DFT results

| crystal | symmetry | case | method | remark | result |
|---|---|---|---|---|---|
| IrSn₃Ge (iridium tin germanide) | C2/m | - | DFT (r2SCAN) | - | unscreened plasma energy of the conduction electrons 3.34 eV; lowest unscreened intraband plasma energy over electric-field directions 2.81 eV; energy of the lowest plasmon mode 15.22 eV; percentage of solar radiation absorbed by an opaque slab 40 %; visible light transmission (VLT) through a 10 nm film 14 %; width of the energy range where the principal components of Re ε differ in sign 0.00 eV |
| La-Rh-Ga compound La₃Rh₃Ga | Cmcm | - | DFT (r2SCAN) | - | n(La 5d) per atom summed over filled states 2.1; occupied La 5d band center relative to the Fermi level -2.17 eV; n(La 4f) per atom summed over filled states 0.2; occupied La 4f band center relative to the Fermi level -1.94 eV; n(Rh 4d) per atom summed over filled states 8.3; occupied Rh 4d band center relative to the Fermi level -2.40 eV |
| rutile GeO₂ | P4₂/mnm | Cl_O | hybrid DFT (HSE06) | - | E(+/0) - E_VBM 3.71 eV; donor ionization energy (+/0) 0.02 eV |
| LiCu2Si | Fm-3m | (331) surface | DFT (r2SCAN) | perhaps lowered by a distortion | surface energy σ 1.10 J/m² |
| Pb₂ZrTiO₆ (lead zirconium titanium oxide) | Cm | electrons | HSE06 + SOC | - | max. power factor/τ (T = 300 K) 8.2 ×10¹⁰ W/(m K² s); max. power factor/τ (T = 600 K) 25 ×10¹⁰ W/(m K² s); max. power factor/τ (T = 900 K) 41 ×10¹⁰ W/(m K² s) |
| amorphous Al₂O₃ | - | S_Al, mean of the individual site values | hybrid DFT (HSE06) | this method failed its lab check; a learned potential made the glass | defect U_eff, charge state +2 -2.05 eV; defect U_eff, charge state +1 3.05 eV |
| Lu₃AlO₆ (lutetium aluminum oxide) | Cmc2₁ | - | DFT (r2SCAN) | without LO-TO splitting | ω_max(Γ) 769 cm⁻¹ |
| SrAlRuO6 | P312 | - | DFT (r2SCAN) | - | n(Al 3p) per atom summed over filled states 0.6; Al 3p-band center vs. VBM (occupied states) -4.39 eV; n(Ru 4d) per atom summed over filled states 5.2; Ru 4d-band center vs. VBM (occupied states) -5.54 eV; n(O 2p) per atom summed over filled states 4.9; O 2p-band center vs. VBM (occupied states) -2.89 eV |
| MgTa₂N₄ (magnesium tantalum nitride) | Cmcm | - | hybrid DFT (HSE06) | - | magnetic moment per atom 0.00 μB/atom |
| SrEr₂O₄ (strontium erbium oxide) | Pnma | - | DFT (r2SCAN) | - | highest phonon frequency ω_max 630 cm⁻¹; highest Γ-point LO phonon wavenumber 630 cm⁻¹; phonon band center 283 cm⁻¹; T_D derived from the average phonon frequency 543 K; widest gap in the phonon density of states 32 cm⁻¹; zero-point vibrational energy 52.6 meV per atom |
| RbLi₂B₃H₁₂ | P6₂22 | holes | r²SCAN + SOC | - | absolute Seebeck coefficient S(T = 300 K) at doping level N = 1e+18 cm⁻³ 584 μV/K; absolute Seebeck coefficient S(T = 300 K) at doping level N = 1e+19 cm⁻³ 386 μV/K; absolute Seebeck coefficient S(T = 300 K) at doping level N = 1e+20 cm⁻³ 195 μV/K; absolute Seebeck coefficient S(T = 300 K) at doping level N = 1e+21 cm⁻³ 62 μV/K |
| Ta-Ti-Ir compound Ta₂TiIr | Fm3̄m | - | DFT-PBEsol | - | incompressibility 237 GPa |
| Pt₂AsO₆ | P4₂/mnm | - | DFT (r2SCAN) | - | color coordinate L* 57; colour parameter a* 20; CIELAB b* 8; CIE 1976 a,b chroma 21 |
| Nb₂Ta₂AgLi₃O₁₂ | Pn3̄ | (211) facet | DFT (r2SCAN) | perhaps lowered by a distortion | surface energy σ 1.18 J/m² |
| HoSI | Pmmn | - | r²SCAN+rVV10 | 4f levels left out | energy above the ground-state hull 0.0 meV per atom; ρ 5.37 g/cm3; spin-orbit-corrected formation energy per atom -2.063 eV atom⁻¹ |
| Mn2Ni4PtPd | Pmmm | +2.25% biaxial strain in the (001) plane | hybrid DFT (HSE06) | - | near-Fermi-level density of states (DOS, window half-width ≈ 0.2 eV) 0.308 states/eV per atom; near-E_F spin polarization -14.73 %; largest on-site spin moment 4.249 μB; energy relative to the unstrained structure 1.211 meV per atom; half-trace of the in-plane stress tensor (compression negative) 1.209 GPa |
| Yb₂BaSi₃O₁₀ | P2₁/m | - | DFT (r2SCAN) | - | formation enthalpy -3.30 eV atom⁻¹ |
| TiAs₂O₇ | C2/c | Oᵢ, optimal growth conditions for forming the defect | r²SCAN with HSE06 band edges | - | E_form (E_F at midgap) 3.49 eV |
| BaAgZnGe₂ (barium silver zinc germanide) | I4̄m2 | - | DFT (r2SCAN) | - | N_5d(E_F) of Ba in states/(eV·Ba atom) 0.33; N_4d(E_F) of Ag in states/(eV·Ag atom) 0.074; N_3d(E_F) of Zn in states/(eV·Zn atom) 0.010; N_4s(E_F) of Ge in states/(eV·Ge atom) 0.026; N_4p(E_F) of Ge in states/(eV·Ge atom) 0.40 |
| Sr-Mg-Cu compound Sr₃Mg₂Cu₄ | C2/m | - | DFT (r2SCAN) | - | formation enthalpy -0.03 eV atom⁻¹ |
| Am₆MoO₁₂ (americium molybdenum oxide) | R3̄ | - | DFT (r2SCAN) | - | size of the spin moment per americium atom with spin-orbit interaction included 5.06 μB; size of the spin moment per molybdenum atom with spin-orbit interaction included 0.41 μB; net spin moment with SOC 35.00 μB per formula unit |
| Rb₂Cd₃(SO₄)₃(OH)₂·2H₂O | Cmc2₁ | - | r²SCAN shifted to the HSE06 gap | - | refractive index n (λ → ∞) 1.60; high-frequency relative permittivity 2.55; RI at 589 nm 1.61; long-wavelength refractive-index anisotropy 0.016; optical birefringence at 589 nm 0.016; Abbe no. 66 |
| NaCaLaF6 | P3 | - | HISS | - | mean atomic volume 13.3 Å³ per atom |
| KSbO3 | Fd-3m | - | DFT (r2SCAN) | - | elastic shear modulus 83.0 GPa; elastic modulus 206 GPa; Poisson's ratio (μ) 0.24; ρ 4.81 g/cm3; inverse volume compressibility 132 GPa; A^U 0.22 |
| BaAg2SiTe3S | Cm | - | r²SCAN+rVV10 | - | Te 5s-band center vs. VBM (occupied states) -11.54 eV; n(Te 5p) per atom summed over filled states 4.7; Te 5p-band center vs. VBM (occupied states) -2.99 eV; n(S 3p) per atom summed over filled states 4.9; S 3p-band center vs. VBM (occupied states) -3.82 eV |
| BeZnSn₂As₄ (beryllium zinc tin arsenide) | I4̄ | electrons | r²SCAN + SOC | The undoped crystal's own electrons and holes change the coefficient by 10 μV/K or more up to 10¹⁸ per cm³ at 900 K, and the second set's often at heavier doping and lower temperature too. Those values hang on the gap, and on giving electrons and holes the same relaxation time. r2SCAN usually makes a gap too narrow. HSE06 gives these bands a gap of 1.09 eV | absolute Seebeck coefficient S(T = 600 K) at doping level N = 1e+18 cm⁻³ -449 μV/K; absolute Seebeck coefficient S(T = 600 K) at doping level N = 1e+19 cm⁻³ -274 μV/K; absolute Seebeck coefficient S(T = 600 K) at doping level N = 1e+20 cm⁻³ -146 μV/K; absolute Seebeck coefficient S(T = 600 K) at doping level N = 1e+21 cm⁻³ -83 μV/K |
| Na₂CoGa₂O₆ (sodium cobalt gallium oxide) | C2/m | - | hybrid DFT (HSE06) | - | magnitude of the largest Co magnetic moment within atomic spheres 1.07 μB |
| Sc₂Co₃Ge₄ (scandium cobalt germanide) | Cmce | - | DFT (r2SCAN) | - | average partial charge on scandium by Bader partitioning 1.55 e; average partial charge on cobalt by Bader partitioning -0.38 e; average partial charge on germanium by Bader partitioning -0.49 e |
| Sc-Au-Ga compound Sc₂AuGa₂ | P4/mbm | - | DFT (r2SCAN) | - | n(Ga 4p) per atom summed over filled states 2.6; occupied Ga 4p band center relative to the Fermi level -2.78 eV |
| Sr-Ca-Pd-Ga compound SrCaPdGa | Amm2 | - | DFT-PBEsol | - | formation enthalpy -0.54 eV atom⁻¹ |
| LaRu2GeP | I4mm | neutral Ge-on-Ru antisite, 25-atom cell, from the pure elements | DFT (r2SCAN) | - | formation energy 2.99 eV |
| MnFe₂B₄ (manganese iron boride) | Immm | j: 0.4, double counting: fixed, bands: r2scan, kelvin: 600 | r²SCAN+DMFT at 600 K with J = 0.4 eV and a fixed double counting, paramagnetic | - | DMFT bandgap E_g in the PM phase 0.0 eV; largest long-lived local moment along one axis in paramagnetic DMFT 0.58 μB; largest DMFT instantaneous local moment m_inst along the spin quantisation axis 1.82 μB |